| crystal | space group | functional | result |
|---|---|---|---|
| RbPuTe₂ | P6₃/mmc | r2SCAN+rVV10 | magnitude of the spin contribution to the plutonium magnetic moment in the presence of SOC 4.79 Bohr magnetons; net spin moment μS from a spin-orbit calculation 4.86 μB per formula unit |
| Np2O2Br5 | C2/m | r2SCAN+U | magnitude of the spin contribution to the neptunium magnetic moment in the presence of SOC 2.09 Bohr magnetons; net spin moment μS from a spin-orbit calculation 4.78 μB per formula unit |
| NiTaO4 | I41md | r2SCAN+U | magnitude of the spin contribution to the nickel magnetic moment in the presence of SOC 1.16 Bohr magnetons; net spin moment μS from a spin-orbit calculation 1.00 μB per formula unit |
| Tl₂NpGeSe₄ | P2/m | r2SCAN+rVV10 | magnitude of the spin contribution to the neptunium magnetic moment in the presence of SOC 2.92 Bohr magnetons |